Within PBEsol+DMFT, Ti4NbCo (space group P4/mmm) is found to have a maximum long-time d-shell magnetic moment in the paramagnetic phase of 0.327 μB, a maximum instantaneous local moment of a d shell of 1.780 μB and a mass enhancement m*/m of 1.273.
LuSc2Ga2N5 (space group R-3m) was studied in PET-OMAD-S (machine-learned potential), where its softest optical mode frequency at q = 0 (negative if unstable) equals 66.26 cm^-1, its average lattice thermal conductivity at 300 K equals 5.705 W/mK, its κL (⊥ c, 300 K) equals 6.850 W/mK, its κph ∥ c at 300 K equals 3.413 W/mK and its average lattice thermal conductivity of the isotopically pure crystal at 300 K equals 5.728 W/mK.
ErMn2O5 (space group Pbam) (calculated at 300 K) was studied in r2SCAN+U, where its κL along a equals 6.9 W/mK, its lattice thermal conductivity along the b axis equals 9.2 W/mK and its κL along c equals 11 W/mK.
Sc2TiSiC (space group P4/mmm) (on the lattice of Sc2TiGaC) was studied in GGA-PBEsol (remark: without LO-TO splitting), where its highest Γ-point phonon frequency equals 617 cm^-1.